Task: estimate the r²SCAN+rVV10 result for Hg4AsSeBr [R3m].
Answer: net moment 0.0 μB per atom

Q: What does rev-vdW-DF2 give for the (11-20) facet of ZrMoN2 [P-6m2] (t_film = 7.5 Å)?
A: The theoretical band gap is 0.0 eV.